DFT results

PbCdSSe [R3m, #160] by MACE-MPA-0 (machine-learned potential) => volume of the unit cell (hexagonal axes, 24 atoms) 788.2 Å³, volume per atom 32.84 Å³
YPrSiO₄Te [Pbcm, #57] by r²SCAN => unit cell volume (Z = 4) 502.4 Å³, volume per atom 15.70 Å³
Suzuki-type Li6MgBr8 [Fm-3m] by GGA-PBEsol => conventional cell volume 1274 Å³, number of formula units Z 4, volume per atom 21.24 Å³
Co₂CaSiP [I4mm, #107] by MACE-MPA-0 (machine-learned potential) => unit cell volume 147.8 Å³, number of atoms in the cell 10
9R-BaGeO₃ by GGA-PBEsol => unit cell volume (hexagonal axes) 581.6 Å³, number of atoms in the cell 45
rhombohedral YOCl by vdW-DF3-opt2 => conventional cell volume (hexagonal axes, 18 atoms) 342.5 Å³
Co₂MgGe [P4/mmm, #123] by mBEEF => unit cell volume 47.64 Å³, number of atoms in the cell 4
Hg₆S₂SeTe₃ [C2/m, #12] by PET-OMat-S (machine-learned potential) => volume of the unit cell (Z = 2) 620.8 Å³, volume per atom 25.87 Å³
Li2CuO2 [Immm] by r2SCAN+U => volume of the conventional unit cell (Z = 2) 97.00 Å³
half-Heusler NiTiSb by MS2 => unit cell volume (Z = 4) 204.2 Å³
MnB₂ [P6/mmm, #191] by SOGGA11 => unit cell volume 24.53 Å³, number of formula units Z 1, volume per atom 8.176 Å³
InRbTe₂ [I4/mcm, #140] by PET-OMAD-S (machine-learned potential) => conventional cell volume (Z = 4) 563.5 Å³
GdPuH2I4 [P-6m2] by r2SCAN+rVV10 => conventional cell volume 219.0 Å³, number of atoms in the cell 8, volume per atom 27.37 Å³
open-framework Si (Si24) by EDIP (force field) => volume of the conventional unit cell 536.0 Å³, number of atoms in the cell 24
PdRaF₆ [R3̄m, #166] by r²SCAN => unit-cell volume (hexagonal axes, Z = 3) 367.0 Å³
Al₄CuPt₃ [R3, #146] by GGA-PBE => unit cell volume (hexagonal axes) 351.9 Å³, number of atoms in the cell 24
Hf₄Lu₂BaS₁₂ [Cmcm, #63] by r2SCAN+rVV10 => conventional cell volume 1910 Å³, number of atoms in the cell 76
CaNi2Si [Pnma] by r²SCAN => unit cell volume (16 atoms) 243.7 Å³, volume per atom 15.23 Å³
MnB₄ [Pnnm, #58] by r²SCAN => unit cell volume (Z = 2) 72.00 Å³
clinopyroxene MgGeO₃ [C2/c, #15] by rigid-ion Morse (force field) => volume of the conventional unit cell (Z = 8) 464.2 Å³
PdSrSe [I4₁md, #109] by vdW-DF2 => unit cell volume 316.7 Å³, number of formula units Z 4
Ga₃ZnTi₅ [P6₃/mcm, #193] by r²SCAN => unit cell volume 284.0 Å³, number of atoms in the cell 18, volume per atom 15.78 Å³
PtHf₄Se₅Te₅ [P3m1, #156] by rev-vdW-DF2 => unit cell volume 401.2 Å³, number of atoms in the cell 15
IrTi₃Si₄ [Pm, #6] by GGA-PBE => unit cell volume (8 atoms) 117.4 Å³, volume per atom 14.67 Å³
CsCl-type CsBr [Pm3̄m, #221] by PW91 => unit cell volume 83.94 Å³, number of atoms in the cell 2
Al₂Zn₃S₆ [R3, #146] by r²SCAN => unit cell volume (hexagonal axes) 682.8 Å³, number of formula units Z 3, volume per atom 20.69 Å³
Ni₉O₁₀ [P1̄, #2] by r2SCAN+U => conventional cell volume 178.8 Å³, number of atoms in the cell 19
RuCrTi₂N₄ [P3m1, #156] by GGA-PBEsol => cell volume (Z = 1) 72.63 Å³
Cu4CdHgBr8 [Amm2] by LDA => cell volume 691.5 Å³, number of atoms in the cell 28
C2N4S2 [C2/m] by r2SCAN+D3 => cell volume V (Z = 2) 252.2 Å³
ordered Hf₀.₅Ti₀.₅I₄ [P2, #3] by PBE+D3(BJ) => unit cell volume 380.9 Å³, number of atoms in the cell 10, volume per atom 38.09 Å³
monoclinic LiBO₂ by r²SCAN => cell volume V 147.7 Å³, number of formula units Z 4